With r2SCAN+U, we obtain for O9SnV3 in Cc (remark: the magnetic order is undecided) a net moment of 0.08 μB/atom.

Calculations on CoFe4Ga5 in P4/mmm with PET-OMat-S (machine-learned potential) (remark: without LO-TO splitting) yield a top optical phonon of 256 cm-1.

With r²SCAN, we obtain for gamma′-GaNi3 a net moment of 0.24 μB/atom. Experiment gives GaNi3 (Pm-3m) a saturation moment per atom of 0.029 μB (doped with 0.1 at.% Fe; printed per Fe atom, magnetization).

Calculations on CoGa4Ru2Y in R-3m with r²SCAN yield a field gradient Vzz (Y) of -0.68 ×10²¹ V/m², a field gradient's asymmetry (Y) of 0.02, a field gradient Vzz (Co) of -2.01 ×10²¹ V/m², a field gradient's asymmetry (Co) of 0.03, a quadrupole coupling size (Co) of 20.4 MHz and a highest NQR line (Co) of 4.36 MHz.

Calculations on CoNiSc2 in P4/mmm with r²SCAN yield a unscreened plasma energy of free electrons of 5.26 eV, a least unscreened plasma energy over polarisations of 5.01 eV, a lowest plasmon of 13.58 eV, a sunlight absorbed by an opaque piece of 48 %, a daylight through a 10 nm film of 33 % and a width of hyperbolic range of 0.00 eV.

With HSE06, we obtain for As4SnY3 in Pm-3m (remark: doubtful: it includes the strain energy of another functional's geometry) an energy of formation of -1.32 eV/atom.

Calculations on hole transport in O11Te4Y2 in C2/c with r2SCAN + spin-orbit coupling yield a Seebeck coefficient at 300 K (doping 1e+18 per cm³) of 624 μV/K, a Seebeck coefficient at 300 K (doping 1e+19 per cm³) of 427 μV/K and a Seebeck coefficient at 300 K (doping 1e+20 per cm³) of 238 μV/K.

Calculations on Ca4SbNSe in Cmcm with r2SCAN+rVV10 yield a mean electron mass of 0.38 m_e.

With r2SCAN+rVV10, we obtain for Ba2Bi2Eu2O in I4/mmm a sizes of spin moments (with spin-orbit coupling, Eu) of 6.66 μB and a net spin moment (with spin-orbit coupling) of 13.94 μB per formula unit.

Calculations on the CFLaN2(100) surface in Cmcm (terminated by CFLaN2 over CFLaN2) with r²SCAN yield a tensile surface stress averaged over directions of 0.7 N/m.

With sX-LDA, we obtain for Cl2CsFHg in P2_1/m a mean electron mass of 0.49 m_e.

Calculations on Au2NSSr6 in P2_1/c with r2SCAN+rVV10 yield a quadrupole coupling size (S) of 1.18 MHz and a highest NQR line (S) of 0.600 MHz.

With r2SCAN+rVV10, we obtain for a La(001) coating on Hf-terminated SrHfO3(101) (remark: this method failed a lab check: a work of adhesion's change between two substrates) a work of separation of 1.52 J/m², a work of adhesion (at most twice the metal's surface energy) of 1.52 J/m² and a contact angle of 36 degrees.

With r2SCAN+rVV10, we obtain for ordered Cd0.8Zn0.2Te in R3m a calculated band gap of 1.15 eV. When Cd0.8Zn0.2Te (alloy, F-43m) is measured, the optical gap is 1.57 eV (300 K, transmission cut-on energy, optical transmission).

Calculations on ILiO6Pb2 in C2/m with r2SCAN shifted to the HSE06 gap + spin-orbit coupling yield a refractive index at long wavelengths of 2.24, an electronic permittivity of 5.00, a refractive index at 589 nm of 2.31, a birefringence at long wavelengths of 0.012, a birefringence at 589 nm of 0.014 and a Abbe number of 22.

With PBEsol, we obtain for L12 Al3Ti in Pm-3m a volume of 15.4 Å³/atom.

Calculations on In2Se3 in Cmc2_1 with TASK yield a calculated excess of the least direct gap over the band gap in TASK of 0.40 eV.

With r2SCAN+rVV10, we obtain for BiCrS3 in P2_1/m an electron mass (at 4° from a) of 0.62 m_e, an electron mass (along b) of 1.1 m_e and an electron mass (at 4° from the normal to the ab plane) of 2.5 m_e.

Calculations on C3Ge2Si5 in I-4m2 with HSE06 yield a lowest optical phonon at the zone centre (negative if imaginary) of 81.61 cm⁻¹.

Calculations on AgGaIrLa2 in P2_1/m with r²SCAN yield a field gradient Vzz (Ag) of 10.4 ×10²¹ V/m², a field gradient's asymmetry (Ag) of 0.39, a field gradient Vzz (Ga) of -9.34 ×10²¹ V/m², a field gradient's asymmetry (Ga) of 0.48, a quadrupole coupling size (Ga) of 38.6 MHz and a highest NQR line (Ga) of 20.0 MHz.

With r2SCAN+rVV10, we obtain for C15H9BrMnN3O3 in P-1 a calculated least direct gap of 2.24 eV.

Calculations on Ta2Si in I4/mcm (+2.4% uniaxial strain along [100], other dimensions held) with PBEsol yield a lowest optical phonon at the zone centre (negative if imaginary) of 105.7 cm⁻¹.

Calculations on CSi7 in Amm2 with HSE06 yield a lowest optical phonon at the zone centre (negative if imaginary) of 97.66 cm⁻¹.

With r²SCAN, we obtain for Fe3Ga2 in I4/mmm a net moment of 1.50 μB/atom.

Calculations on Cu2Pd3V in P4/mmm with r²SCAN yield a resistivity times mean free path along worst axis of 23.3 ×10⁻¹⁶ Ω m².

With PBE0, we obtain for Si_Al–La_Al in sapphire (Al2O3) (remark: some electrons of La_Al–Si_Al(-3) may be the host's own) a transition level above valence band (-1/-3) of 7.88 eV.

Calculations on RuScTa2 in Immm with r²SCAN yield a bulk modulus of 173 GPa.

With r²SCAN, we obtain for CuO6Ru2 in P4_2/mnm a percent change of axes for 1 percent of volume (a) of 0.46 and a percent change of axes for 1 percent of volume (c) of 0.08.

With r²SCAN, we obtain for CdLi2O4Si in Pnma a calculated band gap of 3.51 eV.

Calculations on Mn2O3 in C2/c with r2SCAN+U yield an energy of formation of -1.98 eV/atom. Experiment gives Mn2O3 (phase not stated) a formation enthalpy of -228.4 kcal/mol (single crystal, 298 K).

Calculations on Ca6RhAg2 in P-62m with r²SCAN yield a width of hyperbolic range of 0.00 eV and a mean interband ε2 from 800 to 2500 nm of 39.

Calculations on Ga2(TeO3)3·3H2O in R3c with r²SCAN yield a field gradient Vzz (Te) of -45.7 ×10²¹ V/m² and a field gradient's asymmetry (Te) of 0.17.